{"formula": "In2TeSe", "sg": "#164", "xc": "r²SCAN+rVV10", "cell volume (8 atoms) [Å³]": 260.8}
{"formula": "WPt2", "sg": "#63", "xc": "EAM (force field)", "volume of the unit cell (Z = 4) [Å³]": 194.8}
{"formula": "wurtzite CuCl", "xc": "PET-OMat-S (machine-learned potential)", "unit cell volume (Z = 2) [Å³]": 78.83, "volume per atom [Å³]": 19.71}
{"formula": "Hf6ScGaN", "sg": "#156", "xc": "r²SCAN-L", "conventional cell volume [Å³]": 174.4, "number of atoms in the cell": 9}